Experimentally, ZrS2 (P-3m1) has a standard entropy of 18.7 cal/(mol K) (298 K). r²SCAN+rVV10 gives ZrS2 in P63mc, hexagonal a vibrational entropy (50 K) of 7.2 J/(mol K), a vibrational entropy (100 K) of 24.0 J/(mol K), a vibrational entropy (200 K) of 57.9 J/(mol K), a vibrational entropy (298 K) of 83.4 J/(mol K), a vibrational entropy (600 K) of 132.9 J/(mol K) and a vibrational entropy (1000 K) of 170.4 J/(mol K).

r²SCAN+rVV10 gives Sr3AlAs3 in Cmce, orthorhombic a vibrational entropy (50 K) of 34.3 J/(mol K), a vibrational entropy (100 K) of 100.8 J/(mol K), a vibrational entropy (200 K) of 199.5 J/(mol K), a vibrational entropy (298 K) of 263.9 J/(mol K), a vibrational entropy (600 K) of 382.2 J/(mol K) and a vibrational entropy (1000 K) of 471.1 J/(mol K).